| crystal | space group | system | functional | surface ionization energy [eV] |
|---|---|---|---|---|
| Cu3PSe3S | Cm | (110) surface, ending in half a plane of Cu over Se, from the bulk band edges | DFT-HSE06 | 5.08 |
| β-silicon nitride | - | (0001) slab, Si3N4-terminated, with Si3N4 beneath, from the bulk band edges | DFT-r2SCAN | 6.14 |
| Tl4Al3Si3O12F | P-43n, no. 218 | (110) slab | DFT-r2SCAN | 5.27 |
| ordered LaP0.2As0.8 | Immm, no. 71 | (010) slab, slab thickness = 6.1 Å | DFT-r2SCAN | 3.74 |
| ScGaO3 | P6_3cm, no. 185 | (11-20) slab | DFT-r2SCAN | 6.68 |
| Pb2ThZrO6 | Pmma, no. 51 | (001) slab | DFT-r2SCAN | 5.03 |
| tin(II) oxide carbodiimide (Sn2O(CN2)) | Pccn, no. 56 | (100) slab, terminated by half a layer of N, with half a layer of C, Sn, half a layer of N and O beneath, from the bulk band edges | DFT-r2SCAN | 5.16 |
| HfZr3S8 | R-3m | sheet, 3 layers | HSE12 | 7.25 |
| RbFeS2 | Immm, no. 71 | (010) slab, S-terminated, with Rb2Fe2S2 beneath, from the bulk band edges | r²SCAN+rVV10 | 5.13 |
| HfVO4 | C2/m, no. 12 | (001) slab | DFT-r2SCAN | 5.62 |
| cordierite (Mg2Al4Si5O18) | - | (111) slab, terminated by half a layer of O, with O beneath, from the bulk band edges | DFT-HSE06 | 9.10 |
| SrHf(AsO4)2 | C2/m, no. 12 | (101) slab, terminated by 2 O, with 2 O and As beneath, from the bulk band edges | DFT-HSE06 | 8.68 |